Crystal, Symmetry, Functional, MAE per unit volume [MJ/m³], MAE [meV per magnetic atom]
Mo1 Pt6 V1, "C2/m, no. 12", r²SCAN+SOC, 0.59, 0.44